crystal & method & remark & result \\
\hline
MoRh$_3$/diamond(100) contact & r2SCAN with HSE06 band edges & this method failed its lab check & electron barrier 4.28 eV; hole barrier 1.02 eV \\
Si$_{0.9}$Sc$_{0.1}$O$_{1.95}$/4H-SiC & r2SCAN with hybrid band edges & a learned potential made the glass; this method failed a lab check: barrier for electrons & electron barrier 2.973 eV \\